DFT results

Compound & Space group & Theory & States at the Fermi level per eV per atom of its element (Ni 3d) & States at the Fermi level per eV per atom of its element (Cu 3d) & States at the Fermi level per eV per atom of its element (Au 5d) & States at the Fermi level per eV per atom of its element (Zn 3d) \\
\hline
Ni2Cu2AuZn2 & C2/m & r2SCAN & 0.78 & 0.10 & 0.14 & 0.011 \\